Computed values

[r2SCAN+U] copper mercury oxide (CuHgO2) in P21/c: K0 = 77 GPa
[vdW-DF2] thallium magnesium gallium chloride (TlMgGaCl6) in P312: K0 = 22 GPa
[r2SCAN] titanium tantalum aluminum carbide (Ti4Ta2Al3C3) in C2/c: K0 = 163 GPa
[SevenNet-l3i5 (machine-learned potential)] Ca2Pd2TeSeO12 in C2: K0 = 92 GPa
[r2SCAN+rVV10] magnesium beryllium telluride (MgBeTe2) in I-42d: K0 = 48 GPa
[PBEsol] niobium tungsten silicide (Nb6WSi) in Pm-3: K0 = 204 GPa
[r2SCAN] K2ZrO2(O2) in P-1, no spin: K0 = 40 GPa
[r2SCAN] BaAg2ZnSn intermetallic in Imm2: K0 = 54 GPa
[r2SCAN+rVV10] C12H22BN in P21: K0 = 12 GPa
[r2SCAN] vanadium manganese phosphide (VMnP) in P-62m: K0 = 162 GPa
[r2SCAN] scandium rhodium boride (Sc2Rh6B) in Fm-3m: K0 = 214 GPa
[r2SCAN] Hf2AlB2 in Cmmm: K0 = 175 GPa
[r2SCAN] BaBr2F8 in I-4: K0 = 20 GPa
[PBEsol] Nb2Ti2GeSi in P4mm: K0 = 173 GPa
[r2SCAN] Ta2W2As in I4/mmm: K0 = 236 GPa
[r2SCAN] Zr3Mn intermetallic in Cmcm: K0 = 88 GPa